Within GGA-PBEsol, SnSiO4 (space group Cmmm) is found to have a conventional cell volume of 119.4 Å³ and a number of formula units Z of 2. monoclinic Al2B3P5 (space group Cm, #8) was studied in PET-OMat-S (machine-learned potential), where its unit cell volume (20 atoms) equals 300.6 Å³.